Simulation summary

- Zn3Te2Se (Cc, No. 9), electron transport: HSE06 + spin-orbit coupling Seebeck coefficient at 900 K (doping 1e+18 per cm³) -378 μV/K, Seebeck coefficient at 900 K (doping 1e+19 per cm³) -194 μV/K, Seebeck coefficient at 900 K (doping 1e+20 per cm³) -97 μV/K
- Ag3LaSe3 (R-3, No. 148), electron transport: r²SCAN + spin-orbit coupling Seebeck coefficient at 900 K (doping 1e+18 per cm³) -444 μV/K, Seebeck coefficient at 900 K (doping 1e+19 per cm³) -252 μV/K, Seebeck coefficient at 900 K (doping 1e+20 per cm³) -98 μV/K
- AlNa3P2 (Ibam, No. 72), hole carriers: r²SCAN + spin-orbit coupling Seebeck coefficient at 900 K (doping 1e+18 per cm³) 790 μV/K, Seebeck coefficient at 900 K (doping 1e+19 per cm³) 592 μV/K, Seebeck coefficient at 900 K (doping 1e+20 per cm³) 393 μV/K, Seebeck coefficient at 900 K (doping 1e+21 per cm³) 195 μV/K
- Ag2SO3 (P21/c, No. 14), hole carriers: r²SCAN + spin-orbit coupling Seebeck coefficient at 900 K (doping 1e+18 per cm³) 762 μV/K, Seebeck coefficient at 900 K (doping 1e+19 per cm³) 564 μV/K, Seebeck coefficient at 900 K (doping 1e+20 per cm³) 366 μV/K, Seebeck coefficient at 900 K (doping 1e+21 per cm³) 176 μV/K
- Pt4Ti3Sb4 (I-42m, No. 121), hole carriers: r²SCAN + spin-orbit coupling (remark: The undoped crystal's own electrons and holes change the coefficient by 10 μV/K or more up to 10¹⁹ per cm³ at 900 K, and the second set's often at heavier doping and lower temperature too. Those values hang on the gap, and on giving electrons and holes the same relaxation time. HSE06 gives these bands a gap of 1.37 eV) Seebeck coefficient at 900 K (doping 1e+18 per cm³) 222 μV/K, Seebeck coefficient at 900 K (doping 1e+19 per cm³) 536 μV/K, Seebeck coefficient at 900 K (doping 1e+20 per cm³) 382 μV/K, Seebeck coefficient at 900 K (doping 1e+21 per cm³) 190 μV/K
- SnInSe3 (P-1, No. 2), electron transport: r²SCAN + spin-orbit coupling (remark: The undoped crystal's own electrons and holes change the coefficient by 10 μV/K or more up to 10²¹ per cm³ at 300 K, up to 10²¹ at 600 K and up to 10²¹ at 900 K, and the second set's often at heavier doping and lower temperature too. Those values, of which some even have their sign reversed, hang on the overlap, and on giving electrons and holes the same relaxation time. r2SCAN can close a real gap. HSE06 gives these bands no gap) Seebeck coefficient at 900 K (doping 1e+18 per cm³) 1 μV/K, Seebeck coefficient at 900 K (doping 1e+19 per cm³) 1 μV/K, Seebeck coefficient at 900 K (doping 1e+20 per cm³) 1 μV/K, Seebeck coefficient at 900 K (doping 1e+21 per cm³) 2 μV/K
- Bi2P4O13 (C2/c, No. 15), electron transport: r²SCAN + spin-orbit coupling Seebeck coefficient at 900 K (doping 1e+18 per cm³) -755 μV/K, Seebeck coefficient at 900 K (doping 1e+19 per cm³) -556 μV/K, Seebeck coefficient at 900 K (doping 1e+20 per cm³) -358 μV/K, Seebeck coefficient at 900 K (doping 1e+21 per cm³) -162 μV/K
- InB5O10H2 (C2, No. 5), hole carriers: HSE06 + spin-orbit coupling (remark: The holes are so heavy that they may hop rather than move in bands, which the calculation assumes) Seebeck coefficient at 900 K (doping 1e+18 per cm³) 861 μV/K, Seebeck coefficient at 900 K (doping 1e+19 per cm³) 663 μV/K, Seebeck coefficient at 900 K (doping 1e+20 per cm³) 465 μV/K, Seebeck coefficient at 900 K (doping 1e+21 per cm³) 266 μV/K